Calculations on RbBa2MnCl8 (space group P-1) with r2SCAN+U+rVV10 yield an average Bader charge of Rb of 0.89 e, an average Bader charge of Ba of 1.61 e, an average Bader charge of Mn of 1.60 e and an average Bader charge of Cl of -0.71 e.

Calculations on Ga2AlPAs2 (space group Imm2) with PBEsol yield a softest optical mode frequency at q = 0 (negative if unstable) of 72.76 cm⁻¹, a direction-averaged lattice contribution to the thermal conductivity at 300 K of 27.62 W m-1 K-1 and a direction-averaged lattice contribution to the thermal conductivity at 300 K with every element isotopically pure of 28.11 W m-1 K-1.